Computed values

Zn3La3Si [Imm2, #44] by DFT (r2SCAN) -> worst-axis ρ0λ 178 ×10⁻¹⁶ Ω m²
Tl3CdLi8 [Cm, #8] by DFT (r2SCAN) -> worst-axis ρ0λ 19.9 ×10⁻¹⁶ Ω m²